formula, symmetry, system, functional, result
YBiCl6, P21/m, -, r2SCAN+rVV10, magnetic moment 0.00 μB per atom
Na2CaZn3As4, Imm2, -, HSE, computed least direct gap 0.65 eV
potassium lanthanum sulfide, R-3m, at p = 1.5 GPa, GGA-PBEsol, hole mass (harmonic mean over directions) 0.739 m_e
boron nitride, P-6m2, "freestanding sheet, 2-layer", vdW-DF-cx, cleavage energy 0.43 J/m²